Computed values

formula; symmetry; functional; remark; piezoelectric coefficient d14 [pC/N]; piezoelectric coefficient d36 [pC/N]
In2AsP; I-42d; r2SCAN+rVV10 and r2SCAN; signs depend on the cell's orientation; 0.4; 0.5